DFT results

Within r²SCAN with hybrid band edges, the ScN0.14O1.29/MoS2 monolayer insulator-semiconductor interface (remark: a learned potential made the glass; this method failed its lab check) is found to have a conduction band step from MoS2 to ScN0.14O1.29 of 2.758 eV and a valence band step from ScN0.14O1.29 to MoS2 of 0.209 eV. PdS2 monolayer in contact with NbN(100) was studied in r²SCAN+rVV10 with HSE06 band edges (remark: the sheet didn't stay whole; this method failed a lab check: a barrier's change between two contacts, against spectra), where its n-type Schottky barrier equals 0.871 eV and its p-type Schottky barrier equals 1.366 eV. fcc Cu(110)/rhombohedral B6P(10-11) was studied in r²SCAN+rVV10 with HSE06 band edges (remark: this method failed a lab check: a barrier's change between two metals on one substrate), where its n-type Schottky barrier equals 1.65 eV and its p-type Schottky barrier equals 1.55 eV.